Calculated properties

r²SCAN run on LaAu4Zn6 (space group P-6m2) finished: shear elastic modulus = 19.9 GPa, Young's modulus = 56.2 GPa, negative ratio of transverse to axial strain = 0.41, density ρ = 11.1 g/cm³, bulk modulus under hydrostatic loading = 105 GPa, A^U = 0.65
r²SCAN+rVV10 run on Ag3TcCl8 (space group #21) finished: principal component of the electric field gradient at the technetium site = 2.92 ×10²¹ V/m², Tc-site field-gradient asymmetry parameter = 0.24, magnitude of the Tc quadrupole coupling constant = 9.11 MHz, highest zero-field quadrupole resonance frequency of the Tc nuclei = 1.51 MHz
r²SCAN+rVV10 run on K2TlSbCl6 (space group R3) finished: hole effective mass in the ab plane = 0.57 m_0, m*_h,∥c = 0.71 m_0
r²SCAN run on Ti4NbGe3 (space group #162), spin-orbit: if heavy finished: α²F-weighted log-average phonon energy from r2SCAN, including any correction for SOC = 19.8 meV, clean-limit London penetration depth (r2SCAN, with any spin-orbit correction) = 108 nm, coherence length ξ of the defect-free superconductor from r2SCAN, with any correction for spin-orbit interaction = 549 nm, λ × mean-squared phonon energy = 213 meV²
r²SCAN run on Y2ZnGa2 (space group C2/m) finished: stiffness matrix element C46 = 3.7 GPa
r²SCAN run on Hf2TiCu4Si4 (space group #71) (remark: metallic, and in good metals electrons carry most of the heat) finished: ratio of bulk to shear moduli (K/G) = 1.76, longitudinal acoustic velocity = 5.87 km/s, transverse speed of sound = 3.34 km/s, average speed of sound = 3.71 km/s, θ_D = 456 K, κ_ph,min = 1.2 W/mK
r²SCAN run on CuTiGe (space group #139) finished: product of resistivity and electron mean free path along the c direction = 22.41 10⁻¹⁶ Ω m²
r²SCAN run on GdBeScO4 (space group #62) finished: cell volume per atom = 11.0 Å³/atom
r²SCAN run on Mg2TeSe (space group R-3m) finished: NN Mg–Se separation = 2.80 Å, NN Mg–Te separation = 2.92 Å
r²SCAN+rVV10 run on Hf2S (0001) [P63/mmc]/BiTaO4 (010) [Pnna] stack (remark: this method failed a lab check: work of separation) finished: work of separation = 2.99 J m-2
HSE run on GaAl3N4 (space group Pm) finished: ε_inf = 4.38, n = 2.09, birefringence = 0.037, electronic zero-frequency reflectivity R(0) = 0.125, electronic contribution to the polarizability = 10.8 Å³ per formula unit
r²SCAN+rVV10 with HSE06 band edges run on antifluorite K2PtCl6 (space group #225), native Cl interstitial (remark: further charges may be stable) finished: ZPL for capture of a valence-band hole (initial charge state -1) = 1.82 eV, structural relaxation energy after a defect of charge -1 captures a hole = 0.91 eV, E_em (radiative h⁺ capture, initial charge -1) = 0.90 eV, emission linewidth at 300 K for hole capture by the -1 charge state = 0.51 eV
r²SCAN+rVV10 run on TiAl (101) [P4/mmm]/Al (111) [Fm-3m] stack finished: work of separation = 3.22 J m-2, shortest film–substrate distance = 2.77 Å, contact potential difference V_CPD = 0.31 eV
r²SCAN+rVV10 run on C18H32MnN2O8P2 (space group P-1) finished: NN H–O separation = 0.98 Å, NN H–C separation = 1.08 Å, NN N–C separation = 1.34 Å, C–C nearest-neighbor distance = 1.38 Å, NN P–O separation = 1.51 Å, NN Mn–O separation = 2.12 Å
r²SCAN run on SrIn2Ga (space group #129) finished: real permittivity ε′ at 633 nm = -5.2, ε″(633 nm) = 34
LDA run on CdCN2 (space group #166), under +1.2% shear between [11-20] and [1-100] finished: static dielectric constant κ = 11.4
LDA run on ScRhAu2 (space group #123) finished: frequency of the lowest Γ-point optical mode (negative values denote imaginary frequencies) = 101.7 cm^-1
PET-MAD-S 1.6 (machine-learned potential) run on In3Bi3Se7S (space group #160), biaxial ε_∥ = +0.75%, (11-20) plane finished: cell volume per atom = 30.5 Å³/atom
r²SCAN+rVV10 with HSE06 band edges run on Cmc21 K2S3(110) on P63/mmc MoTe2(0001) finished: valence band step from MoTe2 to K2S3 = 0.260 eV, conduction band step from MoTe2 to K2S3 = 1.42 eV
MACE-MPA-0 (machine-learned potential) run on BaNbP2O8 (space group #12), uniaxial strain ∥ [100]: +2.25% finished: cell volume per atom = 15.6 Å³/atom
r²SCAN run on La3Ag4Au4 (space group #71) finished: real permittivity ε′ at 633 nm = -7.3, ε″(633 nm) = 10
r²SCAN run on ordered Ba3.5Ca0.5IrO6 (space group #155) finished: F_vib including zero-point energy at 50 K = 46 meV atom⁻¹, F_vib including zero-point energy at 100 K = 43 meV atom⁻¹, F_vib including zero-point energy at 200 K = 28 meV atom⁻¹, F_vib including zero-point energy at 298 K = 4 meV atom⁻¹, F_vib including zero-point energy at 600 K = -109 meV atom⁻¹, F_vib including zero-point energy at 1000 K = -317 meV atom⁻¹
r²SCAN run on cubic diamond (C), complex of a substitutional Mg impurity and a substitutional O impurity finished: pairing energy for (Mg_C-O_C)²⁺ formed from Mg_C⁺ + O_C⁺ (isolated defects minus complex) = 4.03 eV, pairing energy for (Mg_C-O_C)⁺ formed from Mg_C⁰ + O_C⁺ (isolated defects minus complex) = 4.98 eV, pairing energy for (Mg_C-O_C)⁰ formed from Mg_C⁰ + O_C⁰ (isolated defects minus complex) = 5.55 eV, pairing energy for (Mg_C-O_C)⁻ formed from Mg_C⁻ + O_C⁰ (isolated defects minus complex) = 5.47 eV, pairing energy for (Mg_C-O_C)²⁻ formed from Mg_C²⁻ + O_C⁰ (isolated defects minus complex) = 4.52 eV
r²SCAN run on Zr4Zn2S (space group C2/m), (100) surface, 4.4 Å film finished: specific surface energy = 1.84 J m-2
r²SCAN run on CaScAu4Ga2 (space group #166) finished: average net Bader charge per Ca atom = 1.43 e, average net Bader charge per Sc atom = 1.67 e, average net Bader charge per Au atom = -0.97 e, average net Bader charge per Ga atom = 0.39 e
r²SCAN run on CaPdAl5 (space group #123) finished: bare conduction-electron plasma energy E_p = 5.25 eV, lowest principal unscreened plasma frequency = 4.08 eV, energy of the lowest plasmon mode = 14.96 eV, localised surface plasmon Q factor (−ε_1/ε_2) for 633 nm light = 0.09, solar absorptance α_s (opaque) = 38 %, visible light transmission (VLT) through a 10 nm film = 17 %
r²SCAN run on ScGe (space group #63), at T = 600 K (remark: metallic, and in good metals electrons carry most of the heat; by r2SCAN, their part is 34 W/(m K) at 300 K; the lattice part leaves out scattering by electrons, so may be too high) finished: lattice thermal conductivity = 7.9 W/mK, lattice thermal conductivity κ_l in the absence of isotopic disorder = 8.2 W/mK, lattice thermal conductivity at a grain size of 100 nm = 6.2 W/mK, lattice component of thermal diffusivity = 3.7 mm²/s, volumetric specific heat at constant volume = 2.13 MJ/(m³ K), heat-capacity-weighted anharmonic phonon linewidth as a percentage of frequency = 1.2
MS0 run on MoSnSe4 (space group #44), cell parameters taken from ZrSnSe4 finished: magnetization M = 0.33 Bohr magnetons per atom
r²SCAN run on L12 MnNi3 (space group #221), biaxial ε_∥ = -1.6%, (001) plane finished: frequency of the lowest Γ-point optical mode (negative values denote imaginary frequencies) = 214.5 cm^-1
DD-r²SCANH run on sinoite (Si2N2O), biaxial ε_∥ = -0.8%, (100) plane finished: calculated lowest direct band-gap energy E_dir = 8.239 eV
HSE run on V2MoSe6 (space group #187) finished: largest on-site spin moment = 1.274 μ_B
PBEsol + spin-orbit coupling run on TiTa5Ir2 (space group P-4m2) finished: transition temperature T_c calculated with μ* set to 0.10 = 0.15 K, transition temperature T_c calculated with μ* set to 0.16 = 0.00 K